Simulation summary

WCoIr in Imm2
functional: HSE06
remark: doubtful: it relaxed to a cell whose proportions differ from the given one's by over 8%
volume: 13.9 Å³ per atom

Ir6CoNi in C2/m, spins parallel
functional: LDA
remark: doubtful
volume: 13.1 Å³ per atom